With r2SCAN, we obtain for Hf4LaN24Sc19 in I4/mmm, No. 139 a surface energy of the lowest termination of the easiest face of 1.02 J/m². Calculations on FeAlGe in I4mm with r2SCAN yield a surface energy of the lowest termination of the easiest face of 0.96 J/m² and a work function of the lowest termination of the easiest face of 4.26 eV. Calculations on LaO14Sn4Sr5 in Cm, No. 8 with r²SCAN+rVV10 yield a surface energy of the lowest termination of the easiest face of 0.57 J/m². With r2SCAN, we obtain for N2YZr in R-3m, No. 166 a surface energy of the lowest termination of the easiest face of 1.37 J/m² and a work function of the lowest termination of the easiest face of 1.75 eV.